DFT results

Formula & Space group & Functional & Remark & Result \\
\hline
WMoNbC3 & Pm, No. 6 & DFT (PBEsol) & doubtful: it relaxed to a cell whose proportions differ from the given one's by over 8% & unit cell volume (Z = 1) 63.44 Å³ \\
Sb2F7 & P2_1/m, No. 11 & r2SCAN+rVV10 & - & volume of the unit cell 532.1 Å³; number of atoms in the cell 36 \\
Pb2ZrSnO6 & P4/mmm, No. 123 & AM05 & - & unit cell volume 138.6 Å³; number of formula units Z 1 \\
Cu2PdGeO5 & P-1 & r2SCAN meta-GGA & - & unit-cell volume (72 atoms) 762.5 Å³ \\
Li2AgCd & F-43m & PBEsol+D3(BJ) & - & cell volume V (Z = 4) 253.4 Å³ \\
Na2CaV4O12 & P4/nbm, No. 125 & DFT (PBEsol) & - & volume of the unit cell 531.5 Å³; number of atoms in the cell 38 \\
Y3Ni3Ga & Cmcm, No. 63 & r2SCAN+rVV10 & - & unit-cell volume 522.8 Å³; number of formula units Z 4; volume per atom 18.67 Å³ \\
Nb4Cr3Cu3 & P4/mmm & r2SCAN meta-GGA & - & unit cell volume 154.4 Å³; number of atoms in the cell 10 \\
Fe2GaO4 & Fd-3m, No. 227 & r2SCAN meta-GGA & - & conventional cell volume (56 atoms) 586.9 Å³ \\
MnGe3SSe3 & Cm & DFT (PBEsol) & not the ground state & cell volume (16 atoms) 324.3 Å³ \\
MgZnTe2 & Amm2, No. 38 & rev-vdW-DF2 & - & volume of the conventional unit cell (8 atoms) 222.9 Å³ \\
BiScIn2S6 & P2_1/m, No. 11 & r2SCAN+rVV10 & - & cell volume (Z = 2) 494.4 Å³; volume per atom 24.72 Å³ \\
hcp scandium & - & r2SCAN+D4 & - & volume of the unit cell (2 atoms) 49.44 Å³ \\
InGa2N3 & P3m1, No. 156 & DFT-LDA & - & unit cell volume (Z = 1) 73.97 Å³ \\
RbK2TlBr4 & P2/m & HSE06 hybrid DFT & - & unit cell volume (8 atoms) 309.8 Å³ \\
BeSnGe2As4 & I-42m, No. 121 & DFT (PBEsol) & - & unit cell volume 367.8 Å³; number of formula units Z 2 \\
Mo2W7 & P-3m1, No. 164 & DFT (PBEsol) & - & volume of the conventional unit cell 140.4 Å³; number of atoms in the cell 9 \\
Sr2Mg3Au6 & R-3c, No. 167 & r2SCAN meta-GGA & - & conventional cell volume (hexagonal axes) 1462 Å³; number of formula units Z 6 \\
Zr4PdAg & Cmmm, No. 65 & DFT (PBEsol) & - & cell volume (12 atoms) 240.1 Å³ \\
LiSr4AgAs2Se2 & Pmmn, No. 59 & HSE06 hybrid DFT & - & unit cell volume 540.0 Å³; number of formula units Z 2 \\
gamma-Si3N4 & Fd-3m & PET-OMAD-S+D3(BJ) (machine-learned potential) & - & volume of the unit cell 457.6 Å³; number of formula units Z 8 \\
Na4WO5 & P-1, No. 2 & r2SCAN meta-GGA & - & conventional cell volume 236.6 Å³; number of formula units Z 2 \\
CdZnS2 & P-4m2, No. 115 & DFT-LDA & - & unit cell volume 84.38 Å³; number of formula units Z 1 \\
Nb5C4O2 & P-3m1, No. 164 & r2SCAN meta-GGA & - & unit cell volume (Z = 1) 127.6 Å³; volume per atom 11.60 Å³ \\